Simulation summary

Within r2SCAN meta-GGA, orthorhombic MoAs2 (Cmc2_1) (at p = 6 GPa) is found to have a distance from arsenic to the furthest atom in its first coordination sphere of 2.578 Å and a ΔV/V0 of -3.594 %.
Within r2SCAN meta-GGA, Zr2Si on Si(001), with segregated Li is found to have an interfacial energy per unit area (γ_int) of 0.52 J/m2.
K_Cs (8-fold site) in tetragonal Cs3MnH5 (I4/mcm) (substitution level 1/12) was studied in DFT-LDA (remark: doubtful: it includes the strain energy of another functional's geometry), where its substitution energy E_sub equals 0.22 eV.
Sc5As2Se2 (Cmce) was studied in r2SCAN meta-GGA, where its Sc 3d orbital occupancy per atom equals 2.0, its occupied Sc 3d band center relative to the Fermi level equals -2.42 eV, its As 4s orbital occupancy per atom equals 1.5, its occupied As 4s band center relative to the Fermi level equals -11.92 eV, its As 4p orbital occupancy per atom equals 4.0 and its occupied As 4p band center relative to the Fermi level equals -3.92 eV.
tetragonal FeNi2 (I4_1/amd) was studied in r2SCAN meta-GGA, where its iron electric field gradient (Vzz) equals 2.08 ×10²¹ V/m² and its EFG asymmetry parameter η at the Fe site equals 0.31.
Within r2SCAN meta-GGA, monoclinic Ag2Au3In (C2) is found to have a formation energy per atom of -0.12 eV atom⁻¹.
monoclinic AgNpO4 (P2_1/c) was studied in r²SCAN + SOC, where its band gap Eg including spin-orbit coupling (r2SCAN) equals 0.36 eV.
Within r2SCAN meta-GGA, cubic Sn12Ge5 (Fd-3m) is found to have a formation energy per atom of 0.07 eV atom⁻¹.
Within r2SCAN meta-GGA, orthorhombic Sr(NO3)2 (Fdd2) is found to have a strontium electric field gradient (Vzz) of -1.81 ×10²¹ V/m², an EFG asymmetry parameter η at the Sr site of 0.56, a magnitude of CQ(Sr) of 13.4 MHz, a highest-frequency Sr NQR line of 2.17 MHz, a nitrogen electric field gradient (Vzz) of -0.60 ×10²¹ V/m² and an EFG asymmetry parameter η at the N site of 0.38.
Within HSE06 hybrid DFT, the monoclinic NaCa2IO6(001) surface (P2_1/c) (Ca-terminated, with O beneath, from the bulk band edges) is found to have a surface ionization energy of 5.63 eV.
Within PET-OMat-S (machine-learned potential), rhombohedral Pd2Ag3 (R-3m) is found to have a softest optical mode frequency at q = 0 (negative if unstable) of 45.08 cm^-1.
the tetragonal TaCo4Al5(101) surface (P4/mmm) (5.6 Å thick) was studied in MACE-MPA-0 (machine-learned potential), where its E_surf equals 2.52 J/m2.